r²SCAN+rVV10 predicts that a-Al0.57B0.35Si0.08O1.54 (remark: a learned potential made the glass) has a density of 2.720 g/cm³, a Young's modulus of 108.617 GPa, a mean coordination of the cations of 4.055, a mean bond length of 1.684 Å and a formation energy of -2.932 eV/atom.

OFR2 predicts that the W-Cr compound W7Cr [Im-3m, No. 229] has a density of 18.25 g/cm³ and a states at Fermi level of 0.47 per eV per atom.

r2SCAN meta-GGA predicts that CsTb2CuSe4 [Cmcm] has a density of 6.27 g/cm³ and an energy above competing phases of -2 meV/atom.

r2SCAN meta-GGA gives amorphous Fe0.58W0.07B0.35 alloy (remark: a learned potential made the glass) a density of 8.31 g/cm³.